* YGaTe3 in Cmc21: AMSET (on r2SCAN's bands) mobility of electrons in the cell 97.2 cm²/(V s), mobility of holes in the cell 72.7 cm²/(V s)
* Pt$_{5}$Hf$_{3}$ in P4/mmm, No. 123: DFT (r2SCAN) states at Fermi level with spin-orbit coupling 0.39 per eV per atom, cohesive energy with spin-orbit coupling 6.62 eV/atom
* In4PdCe in #63: DFT (r2SCAN) mean Bader charge (Ce) 1.37 e, mean Bader charge (Pd) -1.01 e, mean Bader charge (In) -0.09 e
* CrFe2Zn in Cmm2: DFT (r2SCAN) absorption of a small sphere in water (400 to 700 nm) 12 μm²/μm³, absorption of a small sphere in water (700 to 1350 nm) 4.0 μm²/μm³
* bismuth cobaltite (BiCoO$_{3}$) in R3c, No. 161: DFT (r2SCAN) density 9.40 g/cm³, cohesive energy 4.32 eV/atom
* LiMn2SnO6 in P1: r2SCAN+U net spin moment (with spin-orbit coupling) 7.00 μB per formula unit
* Tl2ZnMnF6 in Fm-3m: hybrid DFT (HSE06) sizes of the largest moments within atomic spheres (Mn) 4.29 μB
* Pt2PbSn in Fdd2: DFT-PBEsol density 14.19 g/cm³, mean distance to the nearest neighbour 2.734 Å, lattice constant a 10.91 Å, lattice constant b 14.58 Å, lattice constant c 8.431 Å, mean distance from the Pb site to its 6 nearest neighbours 2.841 Å
* UK$_{2}$GeTe$_{4}$ in P2/m, No. 10: r2SCAN+rVV10 energy above hull 38 meV/atom, cohesive energy 3.65 eV/atom, density 5.39 g/cm³, formation energy with spin-orbit coupling -0.905 eV/atom
* In$_{2}$Si$_{2}$S$_{3}$O$_{3}$ in P1, No. 1: DFT (r2SCAN) lowest optical phonon at the zone centre (negative if imaginary) 62.50 cm⁻¹
* magnesium hafnate (MgHfO$_{3}$) in R$\bar{3}$, No. 148: DD-r2SCANH with spin-orbit coupling calculated band gap 8.06 eV
* CmH$_{2}$At in R$\bar{3}$m, No. 166: r2SCAN+rVV10 sizes of spin moments (with spin-orbit coupling, Cm) 6.14 μB
* Ga$_{3}$InS$_{5}$ in P2$_{1}$, No. 4: r2SCAN+rVV10 formation energy -0.73 eV per atom
* Au$_{3}$La$_{2}$Ge in Fmmm, No. 69: DFT (r2SCAN) electrons per atom (filled shells, La 5d) 2.1, band centre from the Fermi level (filled shells, La 5d) -2.70 eV, electrons per atom (filled shells, La 4f) 0.2, band centre from the Fermi level (filled shells, La 4f) -2.02 eV, electrons per atom (filled shells, Au 5d) 9.6, band centre from the Fermi level (filled shells, Au 5d) -4.81 eV
* Al$_{2}$SbP (110) in I$\bar{4}$2d, No. 122, Al termination above SbP: r2SCAN+rVV10 empty surface states below conduction bottom 0.36 eV, tensile surface stress averaged over directions 0.6 N/m
* YAG (Y3Al5O12) in Ia-3d, at 300 K: DFT (r2SCAN) lattice thermal conductivity 9.6 W/(m K), isotopically pure lattice thermal conductivity 9.7 W/(m K), lattice thermal conductivity in 100 nm grains 4.6 W/(m K), lattice thermal diffusivity 3.6 mm²/s, isochoric heat capacity 2.67 MJ/(m³ K), heat capacity weighted anharmonic linewidth percent of frequency 1.2; vs experiment: thermal conductivity 0.13 W/(cm K) (300 K)